Crystal; Symmetry; Functional; Bulk modulus B0 [GPa]; experiment
hexagonal MnS; No. 194; r2SCAN; 79; MnS (Fm-3m): bulk modulus = 72 GPa
orthorhombic MnCoB₂; No. 31; r2SCAN; 259; -
orthorhombic MoPt₂; No. 71; r2SCAN; 296; -
Ti2WNi; P4/mmm; PBEsol; 185; -
trigonal Mg₂Zn₄SeS₄Te; No. 143; PET-MAD-S 1.6 (machine-learned potential); 61; -
monoclinic RbLiZn₃O₄; No. 8; PBEsol; 90; -